TaW2 [Fd-3m] / optB88-vdW / unit cell volume (24 atoms) 417.7 Å³
Pb3AuNi [P2_1/m] / r2SCAN meta-GGA / conventional cell volume (Z = 2) 241.4 Å³
Mg2V4CN [P-3m1] / HSE06 hybrid DFT / unit cell volume 101.8 Å³ / number of atoms in the cell 8
CoFeB2 [Imm2] / DFT (PBEsol) / unit cell volume 66.04 Å³ / number of atoms in the cell 8
rock-salt LaP [Fm-3m] / r2SCAN+rVV10 / unit cell volume 221.4 Å³ / number of atoms in the cell 8
MoSeTe [P-6m2] / MACE-MPA-0+D3(BJ) (machine-learned potential) / cell volume V (Z = 2) 133.5 Å³
TiNbAu [P4/nmm] / r2SCAN meta-GGA / unit cell volume (Z = 2) 103.4 Å³ / volume per atom 17.23 Å³
Pt6RhTa2 [C2/m] / r2SCAN meta-GGA / unit cell volume 278.5 Å³ / number of formula units Z 2 / volume per atom 15.47 Å³
RuNi3Cu4 [Cmm2] / DFT (PBEsol) / unit cell volume (Z = 2) 180.5 Å³ / volume per atom 11.28 Å³
bismuthinite (Bi2S3) / PET-OMat-S+D3(BJ) (machine-learned potential) / conventional cell volume (Z = 4) 483.2 Å³
(NH4)2MgF4 [P21/c] / r2SCAN+rVV10 / unit cell volume (30 atoms) 219.9 Å³
NpAgYS4 [Imma] / r2SCAN+rVV10 / conventional cell volume 702.8 Å³ / number of atoms in the cell 28
In2NP [P3m1] / PET-OMAD-S (machine-learned potential) / unit-cell volume (Z = 1) 80.70 Å³
PdZrHfMg [P4mm] / DFT (PBEsol) / unit cell volume (Z = 1) 77.66 Å³ / volume per atom 19.41 Å³
WNiSiO6 [Pna2_1] / r2SCAN+U / cell volume (Z = 4) 395.6 Å³
Sn2VTiS8 [P2/m] / rev-vdW-DF2 / unit-cell volume (Z = 1) 246.8 Å³
orthorhombic SiAs2 [Pbam] / r2SCAN+rVV10 / unit cell volume (Z = 8) 558.5 Å³
TiZrGe2 [R-3m] / DFT (PBE) / unit-cell volume (hexagonal axes) 228.4 Å³ / number of formula units Z 3
NbTaZr [P3m1] / DFT (PBEsol) / volume of the unit cell (3 atoms) 56.63 Å³
CuTmO2 [P6_3/mmc] / HSE06 hybrid DFT / cell volume (8 atoms) 117.2 Å³
ZnMnO2 [P-6m2] / DFT (PBEsol) (remark: not the ground state) / unit cell volume 47.94 Å³ / number of formula units Z 1 / volume per atom 11.99 Å³
Cd2SeTe [P4/nmm] / PET-OMat-S (machine-learned potential) / unit cell volume 211.5 Å³ / number of formula units Z 2
K3SbS4 [I-43m] / r2SCAN meta-GGA / unit cell volume (16 atoms) 465.1 Å³
chalcopyrite AlAgS2 / PBEsol+D3 / unit cell volume (16 atoms) 327.1 Å³